Computed values

| Compound | Space group | Method | Result |
|---|---|---|---|
| BaRaPb₂F₈ | P4/mmm | DFT (PBEsol) | unit cell volume (12 atoms) 223.2 Å³ |
| MoOBr2Cl2 | P1 | r2SCAN+rVV10 | unit cell volume 146.4 Å³; number of atoms in the cell 6 |